DFT results

Crystal, Symmetry, Theory, Result, lab value
CaNa4Ge2Se6, "C2, No. 5", r2SCAN+rVV10, formation energy relative to the convex hull 0.0 meV/atom; cohesive energy 3.57 eV per atom; D_calc 3.86 g cm⁻³, -
InNa2RbBr4, "P2/m, No. 10", r2SCAN+rVV10, formation energy relative to the convex hull 44 meV/atom; cohesive energy 3.00 eV per atom; D_calc 3.77 g cm⁻³, -
Ce(H2PO2)3·H2O, "P-1, No. 2", r2SCAN+rVV10, formation energy relative to the convex hull 54 meV/atom; cohesive energy 4.33 eV per atom; D_calc 2.74 g cm⁻³, -
HfH2Se, "R3m, No. 160", r²SCAN, formation energy relative to the convex hull 0.0 meV/atom; cohesive energy 4.26 eV per atom; D_calc 9.00 g cm⁻³; energy of formation including the spin-orbit interaction -0.867 eV per atom, -
Na2Co5Mo4O16Cl4, P-1, r2SCAN+U, formation energy relative to the convex hull 1 meV/atom; D_calc 3.91 g cm⁻³, "Na2Co5Mo4O16Cl4 (C2/m): density 3.92 g/cm³ (single crystal, X-ray density, X-ray diffraction)"
AuI, "Cmme, No. 67", r2SCAN+rVV10, formation energy relative to the convex hull 6 meV/atom; cohesive energy 2.66 eV per atom; D_calc 8.36 g cm⁻³; energy of formation including the spin-orbit interaction 0.006 eV per atom, "AuI (P42/ncm): cohesive energy 501 kJ/mol (heats of formation), density 8.25 g/cm³ (293 K, pycnometry), formation enthalpy 0 eV/atom (298 K)"
CuPbK2Cl6, "P21/c, No. 14", r2SCAN+U+rVV10, formation energy relative to the convex hull 50 meV/atom; D_calc 3.54 g cm⁻³; energy of formation including the spin-orbit interaction -1.478 eV per atom, -
Rb2Se3, "Cmc21, No. 36", r2SCAN+rVV10, formation energy relative to the convex hull 0.0 meV/atom; cohesive energy 2.92 eV per atom; D_calc 4.10 g cm⁻³, -
Fe3Se4, "I41, No. 80", r²SCAN, formation energy relative to the convex hull 112 meV/atom; cohesive energy 3.75 eV per atom; D_calc 4.42 g cm⁻³, "Fe3Se4 (monoclinic, pseudo NiAs type, C2/m): density 6.52 g/cm³ (powder, 293 K, X-ray density from cell, neutron diffraction)"
PtRbCsTe2, "Imm2, No. 44", r2SCAN+rVV10, formation energy relative to the convex hull 7 meV/atom; cohesive energy 3.50 eV per atom; D_calc 6.16 g cm⁻³; energy of formation including the spin-orbit interaction -0.932 eV per atom, -
C9H12Cl2NO4P, P-1, r2SCAN+rVV10, formation energy relative to the convex hull 189 meV/atom; cohesive energy 4.63 eV per atom; D_calc 1.67 g cm⁻³, -
RbCe2Se6, Immm, r2SCAN+rVV10, formation energy relative to the convex hull 0.0 meV/atom; cohesive energy 4.44 eV per atom; D_calc 5.25 g cm⁻³, -